First-principles data

We ran rev-vdW-DF2 on Sn2CSi in C2, monoclinic and found that its unit-cell volume (16 atoms) is 329.6 Å³. When In4NSbAs2 in P1, triclinic is calculated with PET-MAD-S 1.6 (machine-learned potential), the cell volume (Z = 1) is 209.2 Å³. When LiGaGeSi4As2 in R3m, rhombohedral is calculated with r2SCAN+rVV10, the conventional cell volume (hexagonal axes, Z = 3) is 571.0 Å³. When lithium metaaluminate in P4mm, tetragonal is calculated with rev-vdW-DF2, the cell volume (Z = 1) is 51.70 Å³.